Calculated properties

Formula, Symmetry, Functional, Result
Al5GaSbAs5, Pmm2, r²SCAN, unit cell volume (Z = 1) 286.1 Å³; volume per atom 23.84 Å³
Ag3K2RbSb2, R-3m, rev-vdW-DF2, unit cell volume (hexagonal axes) 761.9 Å³; number of formula units Z 3; volume per atom 31.74 Å³
Ga2SiS5, Imm2, r²SCAN, cell volume (16 atoms) 349.4 Å³; volume per atom 21.84 Å³
W2AlN3, P-6m2, SevenNet-0 (machine-learned potential), volume of the conventional unit cell (6 atoms) 59.51 Å³
germanium monohydride, P4_2/mmc, PBE, cell volume (Z = 2) 49.61 Å³
AlAg2Ti, Fm-3m, HSEsol, unit cell volume 256.4 Å³; number of atoms in the cell 16
Ag3AuBr4, P-42m, vdW-DF-cx, volume of the conventional unit cell 202.0 Å³; number of atoms in the cell 8; volume per atom 25.25 Å³
BiK2SbS4, C2/m, PET-OMat-S (machine-learned potential), unit-cell volume 435.4 Å³; number of atoms in the cell 16
RhAg3Sc4, Im-3m, PBEsol, conventional cell volume (16 atoms) 295.5 Å³
Cs2Sb, Pnma, PBEsol, cell volume 1115 Å³; number of formula units Z 8
FeV4S4, I4/m, PBEsol, cell volume (18 atoms) 240.9 Å³
cobalt triantimonide, Pnnm, r²SCAN, cell volume 367.4 Å³; number of formula units Z 4
Pt3LaB, P4mm, PET-OMAD-S (machine-learned potential), unit cell volume 82.40 Å³; number of atoms in the cell 5; volume per atom 16.48 Å³
Li8SeS3, Pm-3m, PET-OMat-S (machine-learned potential), unit cell volume 192.6 Å³; number of atoms in the cell 12
Ga4NP2Bi, Pmm2, r²SCAN, cell volume V (Z = 1) 161.5 Å³
AuCoSn2, Imm2, LDA, unit cell volume (16 atoms) 297.5 Å³